At the r²SCAN level, V4CrRu in P3m1 shows a unit-cell volume (Z = 1) of 77.04 Å³.
According to r2SCAN+SOC, Pb4S3Se in I4/mmm has a unit-cell volume of 435.3 Å³ and a number of formula units Z of 2.
According to HSE, Sb2S3 in R-3c has a unit-cell volume (hexagonal axes, Z = 6) of 880.8 Å³ and a volume per atom of 29.36 Å³.
At the GGA-PBEsol level, In2GeS in I-42d shows a unit-cell volume of 439.4 Å³ and a number of formula units Z of 4.
At the PBEsol+D3(BJ) level, Ca3AlO in Pm-3m shows a unit-cell volume (5 atoms) of 105.2 Å³ and a volume per atom of 21.03 Å³.
According to MACE-MPA-0+D3(BJ) (machine-learned potential), Li3PSeS3 in Ama2 has a unit-cell volume of 615.9 Å³ and a number of atoms in the cell of 32.
According to MACE-MPA-0 (machine-learned potential), KNdO2 in R-3m has a unit-cell volume (hexagonal axes, 12 atoms) of 220.4 Å³ and a volume per atom of 18.36 Å³.
At the GGA-PBE level, In3NAsSb in P3m1 shows a unit-cell volume (Z = 1) of 160.6 Å³.
At the DFT-LDA level, alpha-quartz SiO2 in P3221 shows a unit-cell volume of 102.7 Å³ and a number of formula units Z of 3.
At the r²SCAN level, Sr2Ca3Si7 in P-62m shows a unit-cell volume of 281.2 Å³ and a number of formula units Z of 1.
At the rigid-ion Morse (force field) level, SrZrO3 in Pnma shows a unit-cell volume of 280.6 Å³ and a number of atoms in the cell of 20.
At the r2SCAN+D3(BJ) level, HfZrTiTeSe5 in P1 shows a unit-cell volume (Z = 1) of 228.0 Å³.
According to r2SCAN+rVV10, AuAsSe in Pnma has a unit-cell volume of 294.2 Å³ and a number of formula units Z of 4.
According to DFT-LDA, Bi3SbSe3Te3 in Pm has a unit-cell volume (Z = 1) of 296.5 Å³ and a volume per atom of 29.65 Å³.
According to GGA-PBEsol, Ni2AgCuIn8 in P422 has a unit-cell volume of 230.6 Å³, a number of formula units Z of 1 and a volume per atom of 19.22 Å³.
According to r2SCAN+rVV10, AlC in R-3m has a unit-cell volume (hexagonal axes) of 128.8 Å³ and a number of formula units Z of 6.